Computed values

| Crystal | Symmetry | Method | Result |
|---|---|---|---|
| rhombohedral RuCoNi2Si8 | R-3m | PET-MAD-S 1.6 (machine-learned potential) | unit cell volume (hexagonal axes) 479.1 Å³; number of atoms in the cell 36; volume per atom 13.31 Å³ |
| orthorhombic LaZnGe | Imma | DFT (PBEsol) | cell volume 269.7 Å³; number of formula units Z 4; volume per atom 22.47 Å³ |